According to DFT-PBEsol, TaMo2Si2C5 (space group P3m1) has a volume of the conventional unit cell (Z = 1) of 118.5 Å³ and a volume per atom of 11.85 Å³.